DFT results

| formula | symmetry | system | functional | result | expt. |
|---|---|---|---|---|---|
| tetragonal FeGa8Tb2 | P4/mmm | - | r²SCAN | convex hull distance ΔE_hull 20 meV per atom; N(E_F) 0.32 per eV per atom; band-structure Sommerfeld coefficient γ_band 8.4 mJ/(mol K²); density 7.80 g/cm³; net magnetisation without the 4f contribution 0.00 μB per formula unit | - |
| tetragonal CoMn4Pt15 | P4/mmm | - | r²SCAN | convex hull distance ΔE_hull 2 meV per atom; E_coh per atom 5.58 eV per atom; N(E_F) 0.76 per eV per atom; band-structure Sommerfeld coefficient γ_band 35.8 mJ/(mol K²); density 17.92 g/cm³; spin-orbit-corrected formation energy per atom -0.413 eV per atom | - |
| Ti2Sn | P63/mmc | - | r²SCAN | vibrational entropy S_vib at T = 50 K 6.9 J/(mol K); vibrational entropy S_vib at T = 100 K 27.0 J/(mol K); vibrational entropy S_vib at T = 200 K 65.1 J/(mol K); vibrational entropy S_vib at T = 298 K 91.8 J/(mol K); vibrational entropy S_vib at T = 600 K 142.2 J/(mol K); vibrational entropy S_vib at T = 1000 K 180.0 J/(mol K) | - |
| tetragonal PdSi2Zr2 | P4/mbm | - | PBEsol+DMFT | Sommerfeld constant 5.495 mJ/(mol K²) | - |
| Rh2Te3 | R-3c | - | r²SCAN | convex hull distance ΔE_hull 11 meV per atom; E_coh per atom 3.97 eV per atom; N(E_F) 0.30 per eV per atom; band-structure Sommerfeld coefficient γ_band 3.55 mJ/(mol K²); density 8.43 g/cm³; spin-orbit-corrected formation energy per atom -0.422 eV per atom | - |
| tetragonal AgGa2Pd7 | I4/mmm | - | r²SCAN | convex hull distance ΔE_hull 82 meV per atom; E_coh per atom 4.06 eV per atom; N(E_F) 0.39 per eV per atom; band-structure Sommerfeld coefficient γ_band 9.2 mJ/(mol K²); density 10.3 g/cm³ | - |
| orthorhombic AgMg2Pd3 | Cmmm | - | r²SCAN | convex hull distance ΔE_hull 0.0 meV per atom; E_coh per atom 3.64 eV per atom; N(E_F) 0.24 per eV per atom; band-structure Sommerfeld coefficient γ_band 3.36 mJ/(mol K²); density 8.36 g/cm³ | - |
| D022 TaAl3 | I4/mmm | - | r²SCAN | convex hull distance ΔE_hull 0.0 meV per atom; E_coh per atom 5.05 eV per atom; N(E_F) 0.16 per eV per atom; band-structure Sommerfeld coefficient γ_band 1.48 mJ/(mol K²); density 6.95 g/cm³; spin-orbit-corrected formation energy per atom -0.365 eV per atom | cohesive energy = 4.79 eV per atom (DO22, derived from heat of formation), density = 7.02 g/cm³ (298 K), formation enthalpy = -95.3 kJ/mol (298 K, Knudsen effusion mass spectrometry) |
| orthorhombic dimanganese arsenide (Mn2As) | Pnma | - | r²SCAN | convex hull distance ΔE_hull 30 meV per atom; E_coh per atom 3.44 eV per atom; N(E_F) 0.31 per eV per atom; band-structure Sommerfeld coefficient γ_band 2.16 mJ/(mol K²); density 6.67 g/cm³ | - |
| BaCaAg2Au2 | P-3m1 | - | r²SCAN | convex hull distance ΔE_hull 10 meV per atom; E_coh per atom 3.35 eV per atom; N(E_F) 0.30 per eV per atom; band-structure Sommerfeld coefficient γ_band 4.20 mJ/(mol K²); density 8.46 g/cm³; spin-orbit-corrected formation energy per atom -0.568 eV per atom | - |
| ZrTiPdAg | P4mm | - | r²SCAN | convex hull distance ΔE_hull 42 meV per atom; E_coh per atom 4.67 eV per atom; N(E_F) 0.43 per eV per atom; band-structure Sommerfeld coefficient γ_band 4.04 mJ/(mol K²); density 8.26 g/cm³ | - |
| orthorhombic AlNi5Sc12 | Immm | - | r²SCAN | convex hull distance ΔE_hull 4 meV per atom; E_coh per atom 4.52 eV per atom; N(E_F) 0.93 per eV per atom; band-structure Sommerfeld coefficient γ_band 39.4 mJ/(mol K²); density 4.08 g/cm³ | - |
| orthorhombic AlAu3Ca2 | Fmmm | - | r²SCAN | convex hull distance ΔE_hull 60 meV per atom; E_coh per atom 3.73 eV per atom; N(E_F) 0.54 per eV per atom; band-structure Sommerfeld coefficient γ_band 7.68 mJ/(mol K²); density 8.65 g/cm³; spin-orbit-corrected formation energy per atom -0.735 eV per atom | - |
| monoclinic CuNi2Se6 | C2/m | under uniaxial strain of -1% in the [010] direction | PBEsol+DMFT | Sommerfeld constant 11.016 mJ/(mol K²) | - |
| tetragonal Al2CuSe4 | I-42m | - | r²SCAN | wavenumber of the lowest-lying optical phonon at the Brillouin zone centre (negative if imaginary) 88.53 cm-1; mean linear expansion coefficient α at 300 K 8.785 ppm/K; average Grüneisen parameter at 300 K 0.693; isobaric heat capacity at 300 K 163.73 J/(mol K); third-law entropy at 298.15 K 236.88 J/(mol K) | - |
| tetragonal B2CoIrN2Y2 | P-4m2 | - | r²SCAN | convex hull distance ΔE_hull 0.0 meV per atom; E_coh per atom 6.51 eV per atom; N(E_F) 0.19 per eV per atom; band-structure Sommerfeld coefficient γ_band 3.52 mJ/(mol K²); density 8.28 g/cm³; spin-orbit-corrected formation energy per atom -1.251 eV per atom | - |
| hexagonal B8LiTa3 | P6/mmm | element: Li | r2SCAN, harmonic | first phonon band gap edge ratio from r2SCAN (upper/lower, 1 when there is no gap) 1.31; r2SCAN-calculated energy of zero-point motion 90.2 meV per atom; vibrational contribution to the entropy at 298 K using the r²SCAN functional 166 J/(mol K); Li phonon band center from r2SCAN 297 cm-1; ⟨F⟩_Li (r²SCAN) 37 N/m; RMS displacement of Li along one axis at 0 K (r2SCAN) 0.0911 Å | - |
| Pa4CmO10 | R-3m | - | r²SCAN | convex hull distance ΔE_hull 16 meV per atom; E_coh per atom 7.70 eV per atom; N(E_F) 0.40 per eV per atom; band-structure Sommerfeld coefficient γ_band 1.14 ×10⁻⁴ k_B/K per atom; density 10.84 g/cm³; net magnetic moment 0.00 μB per formula unit | - |
| tetragonal Ca2In4MgZn3 | P-4m2 | - | r²SCAN | convex hull distance ΔE_hull 88 meV per atom; E_coh per atom 2.31 eV per atom; N(E_F) 0.38 per eV per atom; band-structure Sommerfeld coefficient γ_band 9.0 mJ/(mol K²); density 5.42 g/cm³ | - |
| orthorhombic InLa2Sn | Imma | - | r²SCAN | convex hull distance ΔE_hull 63 meV per atom; E_coh per atom 4.14 eV per atom; N(E_F) 0.59 per eV per atom; band-structure Sommerfeld coefficient γ_band 5.60 mJ/(mol K²); density 7.03 g/cm³; spin-orbit-corrected formation energy per atom -0.767 eV per atom | - |
| cubic ordered W0.25Mo0.75 | Fm-3m | - | r²SCAN | specific heat capacity at 300 K 0.201 J g⁻¹ K⁻¹; electronic part of the specific heat 0.4 J/(mol K) | - |
| triclinic Cr2Cu3O8 | P-1 | - | r2SCAN+U | convex hull distance ΔE_hull 50 meV per atom; N(E_F) 0.21 per eV per atom; band-structure Sommerfeld coefficient γ_band 6.4 mJ/(mol K²); density 4.60 g/cm³ | - |
| tetragonal ordered Hg0.5Zn0.5Te | I-42d | - | r2SCAN+rVV10 | C_V at 50 K 25.8 J/(mol K); C_V at 100 K 40.0 J/(mol K); C_V at 200 K 47.0 J/(mol K); C_V at 298 K 48.6 J/(mol K); C_V at 600 K 49.6 J/(mol K); C_V at 1000 K 49.8 J/(mol K) | - |
| PdAuSnSb | P3m1 | - | r²SCAN | convex hull distance ΔE_hull 11 meV per atom; E_coh per atom 3.61 eV per atom; N(E_F) 0.37 per eV per atom; band-structure Sommerfeld coefficient γ_band 3.52 mJ/(mol K²); density 10.38 g/cm³; spin-orbit-corrected formation energy per atom -0.282 eV per atom | - |